Computed values

When BaMn2C2 (space group I4/mmm, #139) is calculated with r²SCAN, the unscreened plasma energy of free electrons is 2.55 eV, the least unscreened plasma energy over polarisations is 2.20 eV, the lowest plasmon is 10.98 eV, the sunlight absorbed by an opaque piece is 60 %, the daylight through a 10 nm film is 39 % and the width of hyperbolic range is 0.00 eV.
When Cu2Ga2Te3Se (space group C2, #5) is calculated with the study of doping limits (r²SCAN, against HSE06's band edges), the n-type doping limit below the conduction-band bottom is 0.55 eV, the p-type doping limit above the valence-band top is -0.31 eV and the higher doping limit is 0.55 eV.